DFT results

With r2SCAN, we obtain for cubic MnMg6Se8 [Fm-3m, no. 225] (at a temperature of 300 K) a heat-carrier mean free path (median) of 24 nm, a median vg (heat carriers) of 2.4 km s⁻¹ and a τ_median of heat-conducting phonons of 9.4 ps.